DFT results

r2SCAN meta-GGA gives RbLaF4 (space group Pnma) a unit-cell volume (Z = 4) of 402.7 Å³.